DFT results

Boltzmann equation in the hybrid HSE06 gives CdZn7O8 (space group #156) a ratio of largest to smallest principal lattice thermal conductivity at room temperature from the phonon Boltzmann equation at the HSE06 level of 1.06, a κL along the lowest-κ direction at room temperature (HSE06, BTE) of 18.95 W/mK, a mean relative phonon linewidth at room temperature (BTE, HSE06) of 1.00 % and a directionally averaged HSE06 κL at room temperature of 19.3 W/mK.